First-principles data

Crystal	Space group	Functional	RPBE-calculated adsorption energy E_ads for CO [eV]	RPBE-calculated adsorption energy E_ads for COOH [eV]	DFT-RPBE adsorption energy of CO relative to that of COOH [eV]
(111)-oriented Au surface	Fm-3m, no. 225	RPBE	0.03	0.16	-0.13